DFT results

formula & space group & method & result \\
\hline
Cd$_4$S$_2$SeTe & R3m, rhombohedral & DFT-PBEsol & unit cell volume (hexagonal axes) 532.4 Å³; number of formula units Z 3; volume per atom 22.18 Å³ \\
HfZrB$_4$ & Pmmm, orthorhombic & DFT-HSE06 & unit cell volume 60.06 Å³; number of formula units Z 1; volume per atom 10.01 Å³ \\
HfWCo$_2$Si$_2$ & P$\bar{4}$m2, tetragonal & DFT-r2SCAN & unit cell volume 88.32 Å³; number of formula units Z 1; volume per atom 14.72 Å³ \\
Co$_6$SnGeC$_2$ & P4/mmm, tetragonal & PET-OMat-S (machine-learned potential) & unit cell volume 109.0 Å³; number of atoms in the cell 10; volume per atom 10.90 Å³ \\
V$_2$O$_3$ & Cmc2$_1$, orthorhombic & DFT-PBE & unit cell volume (Z = 4) 325.0 Å³; volume per atom 16.25 Å³ \\
BaMgSn & P4/nmm & DFT-r2SCAN & unit cell volume (6 atoms) 199.6 Å³ \\
Na$_2$Ti$_6$O$_{13}$ & C2/m, monoclinic & DFT-PBEsol & unit cell volume (Z = 2) 508.2 Å³ \\
Pb$_7$Sn$_3$ & C2/m, monoclinic & DFT-r2SCAN & unit cell volume (20 atoms) 602.0 Å³ \\
Ca$_4$AgAl$_3$ & Pmm2, orthorhombic & DFT-r2SCAN & unit cell volume (8 atoms) 221.5 Å³ \\
B2 CoGa & Pm-3m & DFT-r2SCAN & unit cell volume 23.01 Å³; number of formula units Z 1 \\
Fe2TiO4 & Imma & BLYP & unit cell volume (Z = 4) 313.6 Å³ \\
Co$_2$Ni & Pnma, orthorhombic & DFT-PBEsol & unit cell volume 124.3 Å³; number of atoms in the cell 12 \\
InGaBr6 & C2 & PET-MAD-S 1.6+D3(BJ) (machine-learned potential) & unit cell volume (16 atoms) 468.8 Å³ \\
Hf$_5$Te$_2$ & I4/mmm, tetragonal & r2SCAN+rVV10 & unit cell volume (14 atoms) 337.4 Å³ \\
Ga$_4$NAs$_3$ & Cmmm, orthorhombic & DFT-PBE & unit cell volume (Z = 2) 278.3 Å³ \\
Y$_6$SnGeC$_2$ & Fm$\bar{3}$m, cubic & DFT-r2SCAN & unit cell volume 912.8 Å³; number of atoms in the cell 40 \\
Rb$_2$MgH$_4$ & I4/mmm, tetragonal & DFT-PBEsol & unit cell volume (Z = 2) 236.3 Å³ \\
TiRuC & Pmn21 & DFT (LDA) & unit cell volume (Z = 2) 68.56 Å³ \\
VAuAl & Cmcm, orthorhombic & DFT-PBEsol & unit cell volume (12 atoms) 180.7 Å³ \\
MgGaTlSe$_2$Te$_2$ & C2, monoclinic & PET-MAD-S 1.6 (machine-learned potential) & unit cell volume (14 atoms) 430.4 Å³ \\
Ag2CuRu & P4mm & MACE-MPA-0 (machine-learned potential) & unit cell volume 61.47 Å³; number of formula units Z 1 \\
SnGe$_3$O$_4$ & Pm, monoclinic & rev-vdW-DF2 & unit cell volume 133.9 Å³; number of formula units Z 1 \\
1T-Sc$_2$CCl$_2$ & - & MACE-MPA-0+D3(BJ) (machine-learned potential) & unit cell volume (Z = 1) 89.75 Å³; volume per atom 17.95 Å³ \\
TiZr & I4/mmm & DFT-HSE06 & unit cell volume (16 atoms) 320.9 Å³ \\
SrPt$_3$O$_4$ & Pm$\bar{3}$n, cubic & DFT-r2SCAN & unit cell volume (16 atoms) 202.6 Å³ \\
Mg47Zn6RuN36 & P-6 & DFT-r2SCAN & unit cell volume 1115 Å³; number of atoms in the cell 90 \\
Sr$_2$ScAsO$_6$ & P4/mmm, tetragonal & PET-OMAD-S (machine-learned potential) & unit cell volume (Z = 1) 122.9 Å³ \\
Hf$_3$Au$_4$ & R$\bar{3}$, rhombohedral & DFT-PBEsol & unit cell volume (hexagonal axes, Z = 6) 786.8 Å³; volume per atom 18.73 Å³ \\
Tl4AgScH8 & Cmmm & DFT-PBE & unit cell volume 486.5 Å³; number of atoms in the cell 28 \\
Sm$_3$Au$_3$Sb$_4$ & I$\bar{4}$3d, cubic & r2SCAN+rVV10 & unit cell volume 987.6 Å³; number of formula units Z 4 \\
Ti$_2$CAs & R3m, rhombohedral & DFT-r2SCAN & unit cell volume (hexagonal axes, 12 atoms) 159.2 Å³ \\
Fe2RuSi & F-43m & DFT-r2SCAN & unit cell volume (Z = 4) 191.4 Å³ \\